First-principles data

Formula; Space group; Functional; Remark; Result
calcite-type AlBO3; R-3c; r2SCAN+rVV10; -; "hole self-trapping energy 0.61 eV; depth of the self-trapped hole's level 1.88 eV"
MgZn2(CO3)3; C2/c; r2SCAN+rVV10; -; "hole self-trapping energy 0.48 eV; depth of the self-trapped hole's level 1.53 eV"
Cs3Sc2Br9; P63/mmc; r2SCAN+rVV10; -; "hole self-trapping energy 0.60 eV; depth of the self-trapped hole's level 2.00 eV"
nitratine (NaNO3); R-3c; r2SCAN; -; "hole self-trapping energy 0.96 eV; depth of the self-trapped hole's level 2.08 eV"
SrSbF5; Pbcm; r2SCAN+rVV10; -; "hole self-trapping energy 1.34 eV; depth of the self-trapped hole's level 3.11 eV"
K2CdGeO4; I-4; r2SCAN; -; "hole self-trapping energy 0.78 eV; depth of the self-trapped hole's level 1.88 eV"
Ba3V2O8; R-3m; r2SCAN; -; "hole self-trapping energy 0.67 eV; depth of the self-trapped hole's level 2.15 eV"
high-temperature monoclinic BiPO4; -; r2SCAN; -; "hole self-trapping energy 0.57 eV; depth of the self-trapped hole's level 1.83 eV"
CsLiCl2; P4/nmm; r2SCAN+rVV10; -; "hole self-trapping energy 1.20 eV; depth of the self-trapped hole's level 3.24 eV"
K2SiCl6; Fm-3m; r2SCAN+rVV10; -; "hole self-trapping energy 0.59 eV; depth of the self-trapped hole's level 2.15 eV"
K2MgCl4; I4/mmm; r2SCAN+rVV10; -; "hole self-trapping energy 1.08 eV; depth of the self-trapped hole's level 3.65 eV"
PbFCl-type CaBrF; P4/nmm; r2SCAN+rVV10; -; "hole self-trapping energy 0.67 eV; depth of the self-trapped hole's level 2.32 eV"
YAlO3; Pnma; r2SCAN+rVV10; -; "hole self-trapping energy 0.49 eV; depth of the self-trapped hole's level 1.72 eV"
RbAlMo2O8; P-3; r2SCAN; -; "hole self-trapping energy 0.46 eV; depth of the self-trapped hole's level 1.29 eV"
YAgO2; R-3m; r2SCAN; no self-trapped carrier was found; hole self-trapping energy 0.00 eV
Cs4Li3F7; P321; r2SCAN; -; "hole self-trapping energy 1.30 eV; depth of the self-trapped hole's level 4.30 eV"